Computed values

Formula & Symmetry & System & Theory & Remark & Result \\
\hline
trigonal Mg₂CdO₃ & P3̄m1 & Cl replacing O, 2d (1/3, 2/3, z) with z = 0.81, growth limit where the defect's ΔH_f is lowest & r2SCAN with HSE06 band edges & further charges may be stable & formation energy E_f of the defect with charge +1 for a Fermi level at the top of the valence band 0.11 eV; formation energy E_f of the defect with charge 0 for a Fermi level at the top of the valence band 3.73 eV \\
orthorhombic CaSiN₂ & Pbca & Al replacing Si, 8c site at fractional coordinates (0.18, 0.23, 0.44), growth optimized for forming this defect & r2SCAN with HSE06 band edges & further charges may be stable & formation energy E_f of the defect with charge 0 for a Fermi level at the top of the valence band 2.18 eV; formation energy E_f of the defect with charge -1 for a Fermi level at the top of the valence band 2.84 eV \\
tetragonal SrTiO3 & I4/mcm & Ti vacancy, in the growth that favours it most & r2SCAN with HSE06 band edges & further charges may be stable; By its imaginary polar vibration the perfect crystal would distort at 0 K, and these numbers are for the undistorted form & formation energy E_f of the defect with charge +2 for a Fermi level at the top of the valence band 3.40 eV; formation energy E_f of the defect with charge +1 for a Fermi level at the top of the valence band 4.31 eV; formation energy E_f of the defect with charge 0 for a Fermi level at the top of the valence band 5.44 eV; formation energy E_f of the defect with charge -1 for a Fermi level at the top of the valence band 6.77 eV; formation energy E_f of the defect with charge -2 for a Fermi level at the top of the valence band 8.50 eV; formation energy E_f of the defect with charge -4 for a Fermi level at the top of the valence band 9.64 eV \\
orthorhombic Cd₂ZnTe₂Se & Cmc2₁ & Cd-on-Zn antisite defect, at the chemical potential limit most favorable to the defect & r2SCAN+rVV10 with HSE06 band edges & - & formation energy E_f of the defect with charge 0 for a Fermi level at the top of the valence band -0.05 eV \\
tetragonal BiCuOSe & P4/nmm & Bi vacancy, at the chemical potential limit most favorable to the defect & r2SCAN with HSE06 band edges & - & formation energy E_f of the defect with charge 0 for a Fermi level at the top of the valence band 1.75 eV; formation energy E_f of the defect with charge -1 for a Fermi level at the top of the valence band 1.75 eV; formation energy E_f of the defect with charge -2 for a Fermi level at the top of the valence band 1.75 eV; formation energy E_f of the defect with charge -3 for a Fermi level at the top of the valence band 1.76 eV \\
monoclinic CuGaTeS & Cc & Ga vacancy, at the chemical potential limit most favorable to the defect & r2SCAN with HSE06 band edges & - & formation energy E_f of the defect with charge -3 for a Fermi level at the top of the valence band 3.95 eV \\
orthorhombic Ag₂Zr(SeO₃)₂F₂ & Cmce & Ag vacancy, Wyckoff position 8e at (0.25, 0.23, 0.25), chemical potentials fixed by the host's decomposition products & r2SCAN with HSE06 band edges & further charges may be stable & formation energy E_f of the defect with charge -1 for a Fermi level at the top of the valence band 1.63 eV \\
heidornite (Na₂Ca₃B₅O₈(SO₄)₂(OH)₂Cl) & - & Be replacing B, Wyckoff site 4e at 0, 0.81, 0.25, growth conditions giving the lowest defect formation energy & r2SCAN with HSE06 band edges & further charges may be stable & formation energy E_f of the defect with charge 0 for a Fermi level at the top of the valence band 1.22 eV; formation energy E_f of the defect with charge -1 for a Fermi level at the top of the valence band 3.79 eV \\
TiO2(B) & C2/m & Tb on Ti's site, site 4i at 0.1 0 0.21, in the growth that favours it most & r2SCAN with HSE06 band edges & - & formation energy E_f of the defect with charge +2 for a Fermi level at the top of the valence band 1.32 eV; formation energy E_f of the defect with charge -1 for a Fermi level at the top of the valence band 4.17 eV \\
monoclinic YCuSe₂ & P2/m & F replacing Se, Wyckoff position 2n (0.26, 0.5, 0.17), chemical-potential limit that minimizes the defect formation energy & r2SCAN with HSE06 band edges & - & formation energy E_f of the defect with charge +1 for a Fermi level at the top of the valence band 0.77 eV; formation energy E_f of the defect with charge 0 for a Fermi level at the top of the valence band 2.35 eV; formation energy E_f of the defect with charge -1 for a Fermi level at the top of the valence band 4.26 eV \\
SrY2O4 & Fd-3m & Sr vacancy, in the growth that favours it most & r2SCAN with HSE06 band edges & - & formation energy E_f of the defect with charge +4 for a Fermi level at the top of the valence band 2.31 eV; formation energy E_f of the defect with charge +3 for a Fermi level at the top of the valence band 2.68 eV; formation energy E_f of the defect with charge +1 for a Fermi level at the top of the valence band 4.19 eV; formation energy E_f of the defect with charge -1 for a Fermi level at the top of the valence band 5.75 eV; formation energy E_f of the defect with charge -2 for a Fermi level at the top of the valence band 7.55 eV \\
hexagonal SrCuSb & P6₃/mmc & H interstitial, at the chemical potential limit most favorable to the defect & r2SCAN+rVV10 with HSE06 band edges & - & formation energy E_f of the defect with charge 0 for a Fermi level at the top of the valence band 0.55 eV; formation energy E_f of the defect with charge -1 for a Fermi level at the top of the valence band 0.56 eV \\
monoclinic Ag₂HgGeS₄ & Pc & Fe replacing Ge, at the chemical potential limit most favorable to the defect & r2SCAN with HSE06 band edges & further charges may be stable & formation energy E_f of the defect with charge -1 for a Fermi level at the top of the valence band 1.53 eV; formation energy E_f of the defect with charge -2 for a Fermi level at the top of the valence band 3.51 eV \\
Ba2Ge2Te5 & Pna21 & Ba vacancy, site 4a at 0.18 0.06 0.48, in the growth that favours it most & r2SCAN+rVV10 with HSE06 band edges & further charges may be stable & formation energy E_f of the defect with charge -1 for a Fermi level at the top of the valence band 1.79 eV; formation energy E_f of the defect with charge -2 for a Fermi level at the top of the valence band 2.42 eV \\
rhombohedral SrLaAsSe & R3m & La-on-Sr antisite defect, at the chemical potential limit most favorable to the defect & r2SCAN+rVV10 with HSE06 band edges & - & formation energy E_f of the defect with charge +1 for a Fermi level at the top of the valence band -1.27 eV; formation energy E_f of the defect with charge 0 for a Fermi level at the top of the valence band 0.08 eV \\
alpha-MoO3 & Pnma & N on O's site, site 4c at 0.23 0.25 0.03, in equilibrium with the phases into which the crystal would decompose & r2SCAN+rVV10 with HSE06 band edges & further charges may be stable & formation energy E_f of the defect with charge +3 for a Fermi level at the top of the valence band -0.55 eV; formation energy E_f of the defect with charge +2 for a Fermi level at the top of the valence band 0.95 eV; formation energy E_f of the defect with charge +1 for a Fermi level at the top of the valence band 2.53 eV; formation energy E_f of the defect with charge -1 for a Fermi level at the top of the valence band 6.65 eV \\
orthorhombic Ti₃Sn₇O₂₀ & Cmmm & Ti self-interstitial, at the chemical potential limit most favorable to the defect & r2SCAN with HSE06 band edges & further charges may be stable & formation energy E_f of the defect with charge +4 for a Fermi level at the top of the valence band -7.19 eV; formation energy E_f of the defect with charge +3 for a Fermi level at the top of the valence band -4.88 eV; formation energy E_f of the defect with charge +2 for a Fermi level at the top of the valence band -2.12 eV \\
monoclinic LaBiO₄ & C2/c & Sn replacing Bi, assuming phase equilibrium with the bulk decomposition products & r2SCAN with HSE06 band edges & further charges may be stable & formation energy E_f of the defect with charge +3 for a Fermi level at the top of the valence band -1.37 eV; formation energy E_f of the defect with charge +1 for a Fermi level at the top of the valence band 0.67 eV; formation energy E_f of the defect with charge 0 for a Fermi level at the top of the valence band 1.63 eV; formation energy E_f of the defect with charge -1 for a Fermi level at the top of the valence band 2.79 eV \\
tetragonal Ca₂Mg₂GeSi & P4mm & Ge-on-Si antisite defect, at the chemical potential limit most favorable to the defect & r2SCAN with HSE06 band edges & - & formation energy E_f of the defect with charge 0 for a Fermi level at the top of the valence band 0.09 eV \\
SrCaMgSbAs & Cmc21 & La on Ca's site, in the growth that favours it most & r2SCAN+rVV10 with HSE06 band edges & - & formation energy E_f of the defect with charge +1 for a Fermi level at the top of the valence band -0.46 eV; formation energy E_f of the defect with charge 0 for a Fermi level at the top of the valence band 1.08 eV \\
monoclinic BiGaTe & Cm & Se replacing Te, Wyckoff position 2a at (0.78, 0, 0.21), chemical potentials most favourable to the defect & r2SCAN+rVV10 with HSE06 band edges & - & formation energy E_f of the defect with charge 0 for a Fermi level at the top of the valence band 0.07 eV \\
orthorhombic ZnSn₂O₅ & Cmcm & Sb replacing Sn, at the chemical potential limit most favorable to the defect & r2SCAN with HSE06 band edges & - & formation energy E_f of the defect with charge +1 for a Fermi level at the top of the valence band -2.53 eV; formation energy E_f of the defect with charge -1 for a Fermi level at the top of the valence band 3.67 eV \\
tetragonal KLi₂AsSe₄ & I4̄2m & Se vacancy, at the chemical potential limit most favorable to the defect & r2SCAN+rVV10 with HSE06 band edges & further charges may be stable & formation energy E_f of the defect with charge +2 for a Fermi level at the top of the valence band 0.50 eV; formation energy E_f of the defect with charge +1 for a Fermi level at the top of the valence band 0.38 eV; formation energy E_f of the defect with charge 0 for a Fermi level at the top of the valence band 0.74 eV \\
rhombohedral KAsF₆ & R3̄m & Nd replacing K, at the chemical potential limit most favorable to the defect & r2SCAN with HSE06 band edges & - & formation energy E_f of the defect with charge +2 for a Fermi level at the top of the valence band -6.45 eV; formation energy E_f of the defect with charge 0 for a Fermi level at the top of the valence band 2.63 eV \\